Simulation summary

V5W4Mo (space group P4/mmm); r²SCAN; absorption cross section per unit volume of a small sphere in water from 400 to 700 nm 11 μm²/μm³; absorption cross section per unit volume of a small sphere in water from 700 to 1350 nm 4.6 μm²/μm³
CaIrZnAl (space group C2/m); r²SCAN; absorption cross section per unit volume of a small sphere in water from 400 to 700 nm 19 μm²/μm³; absorption cross section per unit volume of a small sphere in water from 700 to 1350 nm 6.1 μm²/μm³
Nb6InSb (space group Pm-3); r²SCAN; absorption cross section per unit volume of a small sphere in water from 400 to 700 nm 11 μm²/μm³; absorption cross section per unit volume of a small sphere in water from 700 to 1350 nm 4.2 μm²/μm³
Ru3GaGe2 (space group P4/mmm); r²SCAN; absorption cross section per unit volume of a small sphere in water from 400 to 700 nm 13 μm²/μm³; absorption cross section per unit volume of a small sphere in water from 700 to 1350 nm 9.9 μm²/μm³
HfWB2 (space group Amm2); r²SCAN; absorption cross section per unit volume of a small sphere in water from 400 to 700 nm 15 μm²/μm³; absorption cross section per unit volume of a small sphere in water from 700 to 1350 nm 3.4 μm²/μm³
YAg2Zn4 (space group I4/mmm); r²SCAN; absorption cross section per unit volume of a small sphere in water from 400 to 700 nm 15 μm²/μm³; absorption cross section per unit volume of a small sphere in water from 700 to 1350 nm 5.0 μm²/μm³
Sr3Rh4Al12 (space group P63/mmc); r²SCAN; absorption cross section per unit volume of a small sphere in water from 400 to 700 nm 11 μm²/μm³; absorption cross section per unit volume of a small sphere in water from 700 to 1350 nm 6.5 μm²/μm³
LaYCo4B4 (space group P4/mmm); r²SCAN; absorption cross section per unit volume of a small sphere in water from 400 to 700 nm 19 μm²/μm³; absorption cross section per unit volume of a small sphere in water from 700 to 1350 nm 5.8 μm²/μm³
KScCu2P2 (space group P-3m1); r²SCAN; absorption cross section per unit volume of a small sphere in water from 400 to 700 nm 12 μm²/μm³; absorption cross section per unit volume of a small sphere in water from 700 to 1350 nm 1.5 μm²/μm³
Ca6Zn2N (space group Fm-3m); r²SCAN; absorption cross section per unit volume of a small sphere in water from 400 to 700 nm 36 μm²/μm³; absorption cross section per unit volume of a small sphere in water from 700 to 1350 nm 12 μm²/μm³
ScNi5Al2 (space group I4/mmm); r²SCAN; absorption cross section per unit volume of a small sphere in water from 400 to 700 nm 14 μm²/μm³; absorption cross section per unit volume of a small sphere in water from 700 to 1350 nm 4.4 μm²/μm³
Ag4Zn8In (space group Pmm2); r²SCAN; absorption cross section per unit volume of a small sphere in water from 400 to 700 nm 12 μm²/μm³; absorption cross section per unit volume of a small sphere in water from 700 to 1350 nm 2.5 μm²/μm³